Within r²SCAN, YSc2GaC (P4/mmm) is found to have a Ga-site Vzz of 2.88 ×10²¹ V/m², an electric field gradient asymmetry η at the gallium nucleus of 0.00, an absolute value of the nuclear quadrupole coupling constant of gallium of 11.9 MHz, a highest-frequency Ga NQR line of 5.96 MHz, a C-site Vzz of 0.11 ×10²¹ V/m² and an electric field gradient asymmetry η at the carbon nucleus of 0.00.
monoclinic NbSb2(10-1) with a 1T'-MoTe2(001) overlayer was studied in r²SCAN+rVV10, where its work of separation equals 0.336 J/m², its minimum atom–atom distance between film and substrate equals 3.02 Å and its CPD equals -0.146 eV.
Within r²SCAN+SOC, p-type transport in MgIn2SnO6 (R3) is found to have a maximum S²σ/τ at room temperature of 24 ×10¹⁰ W/(m K² s), a maximum S²σ/τ at 600 K of 31 ×10¹⁰ W/(m K² s) and a maximum S²σ/τ at 900 K of 31 ×10¹⁰ W/(m K² s).
Y6BiAs2Te3 (C2/m) was studied in r²SCAN+rVV10, where its average QTAIM atomic volume of Y equals 16.7 Å^3, its average QTAIM atomic volume of Bi equals 41.4 Å^3, its average QTAIM atomic volume of As equals 34.8 Å^3 and its average QTAIM atomic volume of Te equals 41.0 Å^3.
Within PET-OMat-S (machine-learned potential), HfSnMnN (Cmcm) (remark: doubtful: it includes the strain energy of another functional's geometry) is found to have an E_f of -0.1 eV per atom.
Within r²SCAN+rVV10, YBi3O4Se2 (Amm2) (+0.5% biaxial strain in the (001) plane) is found to have an E_strained − E_unstrained of 0.588 meV/atom and a mean in-plane stress (negative in compression) of 1.069 GPa.
Within r²SCAN with HSE06 band edges, a S-site vacancy (V_{S}) in RhSnS (P2_1/c) (defect formation energy minimized over growth conditions) (remark: further charges may be stable) is found to have a formation energy with the Fermi level at midgap of 2.06 eV.
thulium oxide selenide (P-3m1) was studied in r²SCAN shifted to the HSE06 gap, where its refractive index perpendicular to the c axis at 589 nm equals 2.29 and its refractive index at 589 nm for light polarized along c equals 2.33.
Au6AlGe2 (C2/m) was studied in r²SCAN, where its colour parameter L* equals 86, its CIELAB a* (+ red, − green) equals 0.00, its CIELAB b* (+ yellow, − blue) equals 2 and its CIELAB chroma C* equals 2.
YNiP (P6_3/mmc) was studied in r²SCAN, where its modulus of elasticity in shear equals 67.3 GPa, its modulus of elasticity in tension equals 173 GPa, its transverse contraction ratio equals 0.28, its mass density equals 5.87 g cm⁻³, its bulk modulus equals 128 GPa and its A^U equals 0.23.
Within r²SCAN+rVV10 shifted to the HSE06 gap, C6H15BrN3NaO3 (P31c) is found to have a direct optical absorption onset E_onset at 1 μm⁻¹ of 6.03 eV, a theoretical absorption onset energy minus bandgap of 0.20 eV, a direct optical absorption onset E_onset at 10 μm⁻¹ of 7.02 eV, a linear absorption coefficient (direct transitions, 589 nm) of 0.00 per μm and a photovoltaic efficiency limit of a 0.5 μm film from direct optical transitions of 0.0 %.
Within r²SCAN+U, Sr2CaCu3O6 (P4/mmm) is found to have a net magnetization of 0.0 μ_B/atom.